First-principles data

[HSE] ZrFeAs2 [P4/nmm]: calculated VBM–CBM gap = 0.0 eV